Compound, Space group, Functional, RPA energy gain of ferromagnetic over antiparallel alignment [meV per magnetic atom]
Ni14O13F2, R-3m, the RPA on the spins' coupling (on r2SCAN+U's orbitals), -106
CoCrF7, P1, the RPA on the spins' coupling (on r2SCAN+U's orbitals), -47
LaNdMn2As2Te2, P21/m, the RPA on the spins' coupling (on r2SCAN+U's orbitals), -266